Calculated properties

crystal	space group	functional	lightness (L*)	CIELAB a*	CIELAB b*	CIE 1976 a,b chroma
1T-CrTe2	P-3m1	r²SCAN+rVV10	67	-6	-6	9
LaRh3Sn2 intermetallic	P6/mmm, hexagonal	r2SCAN meta-GGA	76	14	1	14
CsRb2AuO (cesium rubidium gold oxide)	P4/mmm, tetragonal	r²SCAN+rVV10	42	-1	-3	3
SrZn4Ga3	P4/mmm	r2SCAN meta-GGA	77	0.00	-1	1
ZrPd6Ag	P4/mmm	r2SCAN meta-GGA	84	-7	2	7
Y2Fe5B4 (yttrium iron boride)	Fmmm, orthorhombic	r2SCAN meta-GGA	74	-1	1	1
ScMg2Au4Zn intermetallic	R-3m, rhombohedral	r2SCAN meta-GGA	85	1	1	1
Ni6AuZn5 intermetallic	P2/m, monoclinic	r2SCAN meta-GGA	79	0.00	11	11
MnAu6Ge (manganese gold germanide)	I4/mmm, tetragonal	r2SCAN meta-GGA	79	6	2	6
Sc4Rh2PtZn intermetallic	R-3m, rhombohedral	r2SCAN meta-GGA	71	6	16	17
Y3Ir4P4 (yttrium iridium phosphide)	Immm, orthorhombic	r2SCAN meta-GGA	71	1	1	1
Mg5In2Ga5 intermetallic	C2/m, monoclinic	r2SCAN meta-GGA	93	0.00	-1	1
Mg3Pd	P63cm	r2SCAN meta-GGA	88	1	2	2
BaZn2Ge2 (barium zinc germanide)	I4/mmm, tetragonal	r2SCAN meta-GGA	77	2	-3	4
WMnPd6 intermetallic	P4/mmm, tetragonal	r2SCAN meta-GGA	84	0.00	1	1
SrPd4SbP2	P4/mmm	r2SCAN meta-GGA	69	13	7	15